{"formula": "SrYCuTe₂S", "sg": "Cmcm", "xc": "r2SCAN + SOC", "remark": "The undoped crystal's own electrons and holes change the coefficient by 10 μV/K or more up to 10¹⁸ per cm³ at 900 K, and the second set's often at heavier doping and lower temperature too. Those values hang on the gap, and on giving electrons and holes the same relaxation time. r2SCAN usually makes a gap too narrow. HSE06 gives these bands a gap of 1.04 eV", "S_undoped(600 K) [μV/K]": -54, "S_undoped(900 K) [μV/K]": -54}
{"formula": "MoRuP", "sg": "P6̄2m", "case": "on the lattice of ZrRuP", "xc": "DFT-PBEsol", "density of electronic states g(E) within roughly 0.2 eV on either side of the Fermi level [states/eV per atom]": 1.032}
{"formula": "La3YSb2", "sg": "Immm", "xc": "r2SCAN+rVV10", "L*": 68, "CIELAB a*": 0.00, "b*": 0.00, "C* (CIELAB color)": 0.00}
{"formula": "SrCuSF", "sg": "P4/nmm", "case": "lanthanum on the strontium site, in the growth that favours it most", "xc": "r2SCAN with HSE06 band edges", "remark": "further charges may be stable", "formation energy for E_F in the middle of the band gap [eV]": 0.94}
{"formula": "Fe₂Pt₂Ni₅", "sg": "C2/m", "xc": "DFT-PBEsol", "formation energy from the elements [eV atom⁻¹]": -0.04}
{"formula": "pertechnetyl fluoride", "sg": "P2₁/c", "case": "p-type carriers", "xc": "r2SCAN + SOC", "remark": "The holes are so heavy that they may hop rather than move in bands, which the calculation assumes", "highest power factor normalised by the relaxation time at 300 K [×10¹⁰ W/(m K² s)]": 13}
{"formula": "YSc2O3", "sg": "P-3m1", "xc": "DFT-PBEsol", "computed electronic band gap [eV]": 0.00}
{"formula": "K₂AcNpSe₄", "sg": "P2/m", "xc": "DFT-HSE06", "computed minimum direct band gap [eV]": 2.09}